MgMo2O4 (space group Fd-3m), at 9 GPa | PBEsol | lowest optical phonon at the zone centre (negative if imaginary) -495.3 cm⁻¹
Co1 Ta2 (space group I4/mcm), -1% biaxial strain in the (001) plane | r2SCAN | lowest optical phonon at the zone centre (negative if imaginary) 101.0 cm⁻¹
Al1 Ga1 In2 S4 (space group Cm), +0.5% biaxial strain in the (010) plane | PBEsol | lowest optical phonon at the zone centre (negative if imaginary) 19.05 cm⁻¹ | mean electronic relative permittivity 9.322 | long-wavelength refractive index (mean over directions) 3.053
Ge1 N1 Zr2 (space group P63/mmc) | r2SCAN | lowest optical phonon at the zone centre (negative if imaginary) 83.57 cm⁻¹
Cl4 Fr2 I2 Mn1 (space group I4/mmm), +1% biaxial strain in the (001) plane, other dimensions held | PBEsol | lowest optical phonon at the zone centre (negative if imaginary) 30.57 cm⁻¹
Na3 Sb1 Se4 (space group I-42m) | PET-OMAD-S (machine-learned potential) | lowest optical phonon at the zone centre (negative if imaginary) 31.45 cm⁻¹
Cd1 O6 Te1 Ti1 (space group P312) | HSE06 | lowest optical phonon at the zone centre (negative if imaginary) 94.06 cm⁻¹
Nb2GaC (space group R3m) | PET-OMat-S (machine-learned potential) | lowest optical phonon at the zone centre (negative if imaginary) 118.3 cm⁻¹
Al1 Cs2 Sc1 Te4 (space group C2) | SOGGA11 (remark: doubtful: it relaxed to a cell whose proportions differ from the given one's by over 8%) | lowest optical phonon at the zone centre (negative if imaginary) 16.49 cm⁻¹ | mean electronic relative permittivity 3.315 | long-wavelength refractive index (mean over directions) 1.821
Bi2 In4 P1 Sb1 (space group I-4) | vdW-DF3-opt2 | lowest optical phonon at the zone centre (negative if imaginary) 27.84 cm⁻¹
HfS2 (space group Pca21) | HSE06 | lowest optical phonon at the zone centre (negative if imaginary) 72.03 cm⁻¹
Au1 Ba2 Br1 O2 (space group R-3m) | BLYP | lowest optical phonon at the zone centre (negative if imaginary) 38.00 cm⁻¹ | mean electronic relative permittivity 3.563 | long-wavelength refractive index (mean over directions) 1.888 | birefringence (extraordinary less ordinary index) 0.043
Ge1 I6 Na2 Sr1 (space group R3), on the lattice of Na2SrSnI6 | r2SCAN | lowest optical phonon at the zone centre (negative if imaginary) 35.18 cm⁻¹ | mean electronic relative permittivity 4.011 | long-wavelength refractive index (mean over directions) 2.003 | birefringence (extraordinary less ordinary index) 0.021
Ga1 Rh7 (space group Fm-3m), +1.6% uniaxial strain along [001] | PET-MAD-S 1.6 (machine-learned potential) | lowest optical phonon at the zone centre (negative if imaginary) 82.47 cm⁻¹
Pd2Tl3 (space group P-3m1), -2.4% biaxial strain in the (10-10) plane | PET-OMat-S (machine-learned potential) | lowest optical phonon at the zone centre (negative if imaginary) 42.27 cm⁻¹
S1 Te7 Zr4 (space group P3m1) | rVV10 | lowest optical phonon at the zone centre (negative if imaginary) 10.56 cm⁻¹
Sc4Co (space group I4/m) | PBEsol | lowest optical phonon at the zone centre (negative if imaginary) 85.29 cm⁻¹
As2 Ni1 Pd1 Zn2 (space group P-4m2), +1.5% uniaxial strain along [100] | r2SCAN | lowest optical phonon at the zone centre (negative if imaginary) 61.91 cm⁻¹
La2 Mn17 (space group R-3m) | PBEsol (remark: doubtful) | lowest optical phonon at the zone centre (negative if imaginary) 95.51 cm⁻¹
Ag1 Ba1 Ca1 Ir1 N1 (space group Imma), +0.5% biaxial strain in the (001) plane | PBEsol | lowest optical phonon at the zone centre (negative if imaginary) 15.26 cm⁻¹
Co2CuAl (space group Fm-3m), on the lattice of Rh2CuAl | r2SCAN (remark: doubtful) | lowest optical phonon at the zone centre (negative if imaginary) -151.1 cm⁻¹
N1 Sc6 Y2 (space group Fm-3m) | SevenNet-0 (machine-learned potential) | lowest optical phonon at the zone centre (negative if imaginary) -374.4 cm⁻¹
O1 Pb2 Sn1 Sr1 (space group P4/mmm), on the lattice of Ba2SrSnO | MACE-MPA-0 (machine-learned potential) | lowest optical phonon at the zone centre (negative if imaginary) -223.5 cm⁻¹
Be4 K1 Sb3 (space group P4/mmm) | PBEsol | lowest optical phonon at the zone centre (negative if imaginary) -91.10 cm⁻¹